Q: What does DFT-HSE06 give for a neutral In antisite on the Al site (site 2 of 5) in In2Al5AsSb6 (Imm2) (28-atom cell)?
A: The calculated maximum bandgap in the neighbourhood of the Fermi energy is 1.274 eV and the calculated energy separation between the highest filled and lowest empty states is 1.274 eV.